r2SCAN predicts that rhombohedral HgHfCl6 (space group R-3) (+4.5% [0001] uniaxial strain) has a min. optical phonon freq. at Γ (imag. as negative) of 44.49 cm-1, a mean electronic dielectric constant ε_∞ of 4.083, a long-wavelength index of refraction (isotropic average) of 2.021 and a signed birefringence (n_ε − n_ω) of 0.086.

PBEsol gives orthorhombic TaNi5 (space group Cmmm) a min. optical phonon freq. at Γ (imag. as negative) of 151.7 cm-1.

r2SCAN gives hexagonal Cu3Sn (space group P63/mmc) (under biaxial strain of -1.5% in the (11-20) plane) a min. optical phonon freq. at Γ (imag. as negative) of 82.80 cm-1.

MEAM (force field) gives A15 Fe (under biaxial strain of -1.2% in the (001) plane) a min. optical phonon freq. at Γ (imag. as negative) of 131.1 cm-1.